Task: estimate the r2SCAN result for SrPdGa2Ge [Imm2].
Answer: reflectance (λ = 450 nm) 54 %, reflectance (λ = 550 nm) 53 %, reflectance (λ = 633 nm) 52 % and reflectance (λ = 650 nm) 52 %

Task: estimate the r2SCAN result for LaY₂Sn [P4/mmm, tetragonal].
Answer: electric field gradient (EFG) Vzz at tin nuclei 3.53 ×10²¹ V/m² and ηQ(Sn) 0.00

Task: estimate the a learned potential result for amorphous silicon tantalum titanium oxynitride (Ta/(Si+Ta+Ti) = 0.27, Ti/(Si+Ta+Ti) = 0.09, N/(N+O) = 0.22).
Answer: dens. 3.957 g/cc, number density 68.944 atoms/nm³ and mean cation coordination number 4.344

Q: What does r2SCAN give for NaPTeO₅ [P1̄, triclinic]?
A: The shear modulus G is 26.0 GPa, the modulus of elasticity is 64.1 GPa, the Poisson's ratio is 0.23, the crystallographic density Dx is 4.09 g/cc, the bulk modulus (K) is 29.5 GPa and the A^U is 5.7.

Q: What does r2SCAN give for ZrPd₄As₂ [P4₂/mnm, tetragonal]?
A: The ΔEf is -0.6 eV per atom.

Task: estimate the PBEsol result for TaTi₂AlB [P4/mmm, tetragonal].
Answer: density of states N(E) averaged over approximately EF ± 0.2 eV 0.580 states/eV per atom, G_VRH 96.68 GPa, isotropic Young's modulus in the Voigt–Reuss–Hill (VRH) scheme 240.6 GPa, elastic modulus C11 328.5 GPa, elastic modulus C12 51.78 GPa and elastic modulus C13 68.57 GPa

Q: What does r²SCAN+rVV10 give for LaBi3S6 [P21/m] (at 600 K)?
A: The frequency at 50% cumulative lattice thermal conductivity for 100 nm grains is 37 cm⁻¹ and the frequency at 90% cumulative lattice thermal conductivity for 100 nm grains is 123 cm⁻¹.

Task: estimate the r2SCAN result for a (101̄1)-oriented Y₂Ru₃Ir surface [P6₃/mmc, hexagonal] (half a plane of Ir termination above YRu).
Answer: workfunction 3.3 eV